ZrTaTi2Si4 (space group Pmmm)
functional: PET-OMat-S (machine-learned potential)
unit cell volume: 127.2 Å³
number of atoms in the cell: 8
volume per atom: 15.90 Å³

Al7P5As2 (space group I-4m2)
functional: MACE-MPA-0+D3(BJ) (machine-learned potential)
conventional cell volume (28 atoms): 583.1 Å³

silver aluminum telluride (Ag2AlTe3) (space group Cc)
functional: PET-OMat-S (machine-learned potential)
unit-cell volume (24 atoms): 757.1 Å³

TaMo intermetallic (space group C2/m)
functional: EAM (force field)
cell volume: 200.9 Å³
number of atoms in the cell: 12

SrAg2Y intermetallic (space group Fm-3m)
functional: TPSS
unit cell volume (16 atoms): 416.5 Å³
volume per atom: 26.03 Å³

NbNi8 intermetallic (space group I4/mmm)
functional: HISS
remark: doubtful: the cell isn't fully relaxed
unit cell volume (Z = 2): 212.4 Å³

BaCaYTaO6 (space group F-43m)
functional: MACE-MPA-0 (machine-learned potential)
volume of the unit cell (Z = 4): 603.6 Å³
volume per atom: 15.09 Å³

CuBe2BS4 (space group I-42m)
functional: DFT-r2SCAN
cell volume V: 227.8 Å³
number of atoms in the cell: 16
volume per atom: 14.24 Å³